Calculated properties

[HSE06] HfSnO3 [#148]: cell volume V (hexagonal axes) = 576.9 Å³, number of atoms in the cell = 30
[r2SCAN] Pb4Te3S [Pm-3m]: cell volume V (8 atoms) = 264.6 Å³